## Mn2Co3Si [Cmmm]
r2SCAN results
remark: metallic, and in good metals electrons carry most of the heat
bulk-to-shear modulus ratio: 1.70
v_l: 6.93 km/s
shear wave velocity: 3.98 km/s
average sound velocity: 4.42 km/s
Debye temperature: 589 K
lower limit of lattice thermal conductivity: 1.7 W/m-K

## PmAg2PuO6 [#148]
r2SCAN results
remark: 4f levels left out
energy above the ground-state hull: 101 meV/atom
D_calc: 8.07 g/cm^3
net moment of the non-4f electrons: 0.00 μB per formula unit

## Ba3Nb2MoO9 [P-3m1]
r2SCAN+U results
root-mean-square displacement of barium along the c axis at 298 K: 0.077 Å
rms thermal displacement of Ba atoms normal to the c axis at 298 K: 0.077 Å
root-mean-square displacement of niobium along the c axis at 298 K: 0.052 Å
rms thermal displacement of Nb atoms normal to the c axis at 298 K: 0.053 Å
root-mean-square displacement of molybdenum along the c axis at 298 K: 0.051 Å
rms thermal displacement of Mo atoms normal to the c axis at 298 K: 0.051 Å

## TaW [#8], (001) surface, terminated by Ta over Ta and W and, on the other side, terminated by W over Ta and W
r2SCAN results
avg. surface energy γ_s: 3.41 J/m2
mean surface stress (f_xx + f_yy)/2 (tension positive): 2.9 N/m